Simulation summary

According to HSE06, C10H18O4 (No. 2) has a theoretical band gap of 6.68 eV.

At the r²SCAN+rVV10 with HSE06 band edges level, the monoclinic Al2O3(100)/LaCuO2(01-12) interface shows a barrier height for holes going from Al2O3 to LaCuO2 of -1.45 eV and a barrier height for electrons going from LaCuO2 to Al2O3 of 1.37 eV.

At the HSE06 level, Cs3Ag2F9 (P-3m1) shows a max abs(m) in Ag atomic spheres of 0.89 Bohr magnetons and a max abs(m) in F atomic spheres of 0.25 Bohr magnetons.

According to PET-MAD-S 1.6 (machine-learned potential), Zr3Hf3Ge2N (No. 162) (2 + 2 superlattice) has a ΔE_f of -0.56 eV atom⁻¹.